PbSnAu4Sb4 (#12); PET-OMAD-S (machine-learned potential); unit cell volume: 480.1 Å³; number of formula units Z: 2